Calculated properties

| formula | symmetry | system | functional | remark | result |
|---|---|---|---|---|---|
| Cu₇K₄₀SbO₁₆Se₈ | Fmm2, orthorhombic | - | HSEsol | - | formation energy from the elements -1.15 eV atom⁻¹ |
| Zr2NbC3 | Pnma | - | r2SCAN | - | lightness in the CIE L*a*b* color space 68; a* value -2; b* coordinate in CIELAB colour space -3; chroma (C*ab) 4 |
| RhMgLa | Pnma, orthorhombic | - | r2SCAN | - | first-neighbor distance r(Mg–Rh) 2.72 Å; first-neighbor distance r(La–Rh) 3.03 Å |
| In₂ScLi₃O₆ | C2/m, monoclinic | - | r²SCAN shifted to the HSE06 gap | - | direct absorption edge (α = 1 μm⁻¹) 4.97 eV; calculated offset of the absorption onset above the band gap 0.34 eV; direct absorption edge (α = 10 μm⁻¹) 5.41 eV; coefficient of direct absorption for 589 nm light 0.00 per μm; ideal solar conversion efficiency of a 0.5 micron thick PV cell without phonon-assisted absorption 0.0 % |
| Ta4MoS10 | Cm | - | r²SCAN+rVV10 | - | bulk modulus B 55 GPa |
| SnRh₆Sc₅ | Cmmm, orthorhombic | - | r2SCAN | - | electronic density of states at the Fermi level N(EF) 0.42 per eV per atom |
| Bi₂HoO₄Br | P4/mmm, tetragonal | absolute temperature 600 K | r2SCAN | - | grain-interior phonon thermal conductivity parallel to a at 100 nm grain size 3.7 W/(m·K); lattice thermal conductivity κL of an individual 100 nm crystallite along the b axis 3.7 W/(m·K); grain-interior phonon thermal conductivity parallel to c at 100 nm grain size 0.59 W/(m·K) |
| antiperovskite Rb₃OBr | - | - | WC | - | electron effective mass m* 0.30 m₀ |
| CoNi2In2 | P3m1 | - | PET-OMat-S (machine-learned potential) | - | formation energy from the elements 0.08 eV atom⁻¹ |
| La2PN | P2/c | - | r2SCAN | - | stiffness matrix element C44 35.0 GPa; stiffness matrix element C55 42.5 GPa; stiffness matrix element C66 19.5 GPa; stiffness matrix element C15 -6.8 GPa; stiffness matrix element C25 1.4 GPa; stiffness matrix element C35 3.3 GPa |
| Ba₂YTaO₆ (barium yttrium tantalate) | Fm3̄m, cubic | p-type conduction | HSE06 with spin–orbit coupling | - | thermoelectric power at 900 K and a carrier density of 1e+18 cm⁻³ 850 μV/K; thermoelectric power at 900 K and a carrier density of 1e+19 cm⁻³ 651 μV/K; thermoelectric power at 900 K and a carrier density of 1e+20 cm⁻³ 453 μV/K; thermoelectric power at 900 K and a carrier density of 1e+21 cm⁻³ 255 μV/K |
| monoclinic zirconium oxide | P2₁/c, monoclinic | Ta_{Zr}–Ge_{Zr} pair | HSE06 | - | complex binding energy (positive if bound) for Fermi level at the host's own trapped hole's level -0.07 eV; complex binding energy (positive if bound) for Fermi energy at mid-gap 0.20 eV; complex binding energy (positive if bound) for neutral pair from neutral constituents 0.92 eV |
| TaSr₂O₄ | I4/mmm, tetragonal | - | r2SCAN | - | stiffness matrix element C11 295 GPa; stiffness matrix element C12 57.2 GPa; stiffness matrix element C13 91.9 GPa; stiffness matrix element C33 237 GPa; stiffness matrix element C44 56.4 GPa; stiffness matrix element C66 44.3 GPa |
| Zn₂Hg₃Te₅ | C2, monoclinic | - | vdW-DF3-opt2 | doubtful: it includes the strain energy of another functional's geometry | formation energy from the elements -0.20 eV atom⁻¹ |
| Cu₂GeSeTe₂ | Imm2, orthorhombic | - | vdW-DF-C09 | - | mean density of states in a window of roughly ±0.2 eV centred on EF 0.238 states/eV per atom |
| K2GeSe3 | P-1 | holes | r²SCAN with spin–orbit coupling | - | thermoelectric power at 300 K and a carrier density of 1e+18 cm⁻³ 699 μV/K; thermoelectric power at 300 K and a carrier density of 1e+19 cm⁻³ 501 μV/K; thermoelectric power at 300 K and a carrier density of 1e+20 cm⁻³ 304 μV/K; thermoelectric power at 300 K and a carrier density of 1e+21 cm⁻³ 121 μV/K |